formula  symmetry  functional  result
TaNb₂Mn  P4/mmm  r²SCAN  CIE 1976 lightness 81; color coordinate a* 0.00; b* value 3; C*_ab 3
Co₂Al₂S₅  Pmc2₁  r²SCAN+rVV10  theoretical smallest direct band-gap energy E_g,dir 0.89 eV